cubic SnNi₄Lu (F4̄3m, cubic) was studied in DFT (r2SCAN), where its formation energy ΔEcp relative to the most competing phases equals 8 meV/atom and its D(EF) equals 0.69 per eV per atom. BiIn8Ga16Al7O48 (C2) was studied in r²SCANh (remark: with spin-orbit coupling), where its formation energy ΔEcp relative to the most competing phases equals 61 meV/atom.